Nb<sub>3</sub>Rh<sub>2</sub>Ir (P4/mmm) by DFT-r2SCAN → interband ε2 (0.5 eV) 49, interband ε2 (0.75 eV) 29, interband ε2 (1 eV) 20, interband ε2 (1.25 eV) 15, interband ε2 (1.5 eV) 17, interband ε2 (2 eV) 32
CaCo<sub>4</sub>Si<sub>6</sub> (I-42m) by DFT-r2SCAN → interband ε2 (3 eV) 20, interband ε2 (5 eV) 12
Nb3InBi5 (P6/mmm) by r2SCAN+rVV10 → interband ε2 (0.5 eV) 68, interband ε2 (0.75 eV) 31, interband ε2 (1 eV) 20, interband ε2 (1.25 eV) 23, interband ε2 (1.5 eV) 26, interband ε2 (2 eV) 18
Sr2Cu4AgSb3 (P-4m2) by DFT-r2SCAN → interband ε2 (0.5 eV) 23, interband ε2 (0.75 eV) 12, interband ε2 (1 eV) 15, interband ε2 (1.25 eV) 17, interband ε2 (1.5 eV) 13, interband ε2 (2 eV) 16
Hf<sub>6</sub>PtSb<sub>2</sub> (P-62m) by DFT-r2SCAN → interband ε2 (3 eV) 13, interband ε2 (5 eV) 11
Ba2Ir2GaSn3 (Cm) by DFT-r2SCAN → interband ε2 (3 eV) 9.9, interband ε2 (5 eV) 6.7
PrNiSb<sub>2</sub> (P4/nmm) by DFT-r2SCAN → interband ε2 (0.5 eV) 91, interband ε2 (0.75 eV) 49, interband ε2 (1 eV) 32, interband ε2 (1.25 eV) 23, interband ε2 (1.5 eV) 14, interband ε2 (2 eV) 10
Zr<sub>3</sub>Ag<sub>2</sub>Al<sub>7</sub> (R-3m) by DFT-r2SCAN → interband ε2 (0.5 eV) 40, interband ε2 (0.75 eV) 39, interband ε2 (1 eV) 37, interband ε2 (1.25 eV) 36, interband ε2 (1.5 eV) 31, interband ε2 (2 eV) 23
NbFe (Pm-3m) by DFT-r2SCAN → interband ε2 (3 eV) 23, interband ε2 (5 eV) 14
RuOF (P2<sub>1</sub>/c) by DFT-r2SCAN → interband ε2 (3 eV) 5.1, interband ε2 (5 eV) 2.4
NbNiAuZn (P4mm) by DFT-r2SCAN → interband ε2 (0.5 eV) 68, interband ε2 (0.75 eV) 42, interband ε2 (1 eV) 35, interband ε2 (1.25 eV) 24, interband ε2 (1.5 eV) 20, interband ε2 (2 eV) 16
CoNi2 (I4/mmm) by DFT-r2SCAN → interband ε2 (3 eV) 13, interband ε2 (5 eV) 4.0
LaYRh<sub>6</sub>B<sub>4</sub> (Pmmm) by DFT-r2SCAN → interband ε2 (0.5 eV) 40, interband ε2 (0.75 eV) 34, interband ε2 (1 eV) 26, interband ε2 (1.25 eV) 28, interband ε2 (1.5 eV) 26, interband ε2 (2 eV) 16
RhPdPt<sub>6</sub> (P4/mmm) by DFT-r2SCAN → interband ε2 (0.5 eV) 181, interband ε2 (0.75 eV) 95, interband ε2 (1 eV) 57, interband ε2 (1.25 eV) 41, interband ε2 (1.5 eV) 33, interband ε2 (2 eV) 24
Sc<sub>3</sub>AuC (P-6) by DFT-r2SCAN → interband ε2 (0.5 eV) 16, interband ε2 (0.75 eV) 19, interband ε2 (1 eV) 22, interband ε2 (1.25 eV) 32, interband ε2 (1.5 eV) 22, interband ε2 (2 eV) 14
Hf<sub>6</sub>MoAl (I4/mmm) by DFT-r2SCAN → interband ε2 (3 eV) 16, interband ε2 (5 eV) 7.8